Formula; Symmetry; Theory; Remark; Result
LaZnAsO; No. 166; PBEsol; -; "unit-cell volume (hexagonal axes) 454.3 Å³; number of formula units Z 6"
beryllium magnesium zinc telluride (BeMgZn₂Te₄); No. 111; r²SCAN+D3(BJ)-ATM; -; unit-cell volume (8 atoms) 222.8 Å³
Li-Ta-Ir compound LiTaIr₃; No. 166; r²SCAN; -; "unit-cell volume (hexagonal axes) 890.4 Å³; number of formula units Z 12"
Ti-Ir compound Ti₃Ir; No. 225; PBEsol; not the ground state; "unit-cell volume 240.0 Å³; number of formula units Z 4; volume per atom 15.00 Å³"
ReTc2N; P-6m2; r²SCAN; -; "unit-cell volume 48.00 Å³; number of formula units Z 1"
Ba-Ca-Bi compound BaCaBi; No. 129; mBEEF; -; "unit-cell volume (Z = 2) 241.2 Å³; volume per atom 40.19 Å³"
Na4Ca2SnAs4; Cc; r²SCAN+rVV10; -; "unit-cell volume 1147 Å³; number of formula units Z 4"
Li₆NBr₃; No. 148; HSE06+D3; -; "unit-cell volume (hexagonal axes, 30 atoms) 486.9 Å³; volume per atom 16.23 Å³"
germanium(II) telluride; No. 62; PBE; -; "unit-cell volume 220.3 Å³; number of formula units Z 4"
lithium vanadium oxide (LiV₆O₁₃); No. 12; r²SCAN+U; -; unit-cell volume (Z = 4) 900.0 Å³
HfTi3Mo2Pt2; I4mm; rev-vdW-DF2; -; "unit-cell volume 258.2 Å³; number of formula units Z 2"
Nb2NiAl3; R-3m; HSE06; -; "unit-cell volume (hexagonal axes, 18 atoms) 265.3 Å³; volume per atom 14.74 Å³"
Ba-Sr compound BaSr; No. 221; r²SCAN; -; "unit-cell volume 121.1 Å³; number of atoms in the cell 2; volume per atom 60.55 Å³"
Mn-Au-Cd compound MnAu₃Cd; No. 11; PBEsol; -; "unit-cell volume 168.5 Å³; number of atoms in the cell 10; volume per atom 16.85 Å³"
RhAsTe; No. 31; PET-OMAD-S (machine-learned potential); -; unit-cell volume (6 atoms) 121.8 Å³
Zn₈SeTe₇; No. 115; r²SCAN+D3(BJ)-ATM; -; unit-cell volume (16 atoms) 438.6 Å³
Ti3Pt3Ge2Si; Imm2; r²SCAN; -; "unit-cell volume (Z = 2) 311.6 Å³; volume per atom 17.31 Å³"
Tm-Pd-Sn compound TmPdSn; No. 62; r²SCAN; -; "unit-cell volume (12 atoms) 256.2 Å³; volume per atom 21.35 Å³"
C14H12ClNO3S; P-1; r²SCAN+rVV10; -; "unit-cell volume 652.8 Å³; number of atoms in the cell 64"
Mg-Pt-Ag compound Mg₆PtAg₂; No. 164; EAM (force field); -; "unit-cell volume 180.8 Å³; number of formula units Z 1"
silver aluminum gallium sulfide (Ag₃AlGa₂S₆); No. 159; PBEsol; -; "unit-cell volume 436.6 Å³; number of atoms in the cell 24"
titanium tantalum silicide (TiTaSi₂); No. 123; PBEsol; -; unit-cell volume (4 atoms) 65.26 Å³
VMo₃Se₆Te₂; No. 156; rev-vdW-DF2; -; "unit-cell volume 258.3 Å³; number of formula units Z 1"
Cu-In-Au-Sn compound Cu₄In₃AuSn₄; No. 121; SevenNet-0 (machine-learned potential); -; "unit-cell volume (Z = 2) 518.5 Å³; volume per atom 21.61 Å³"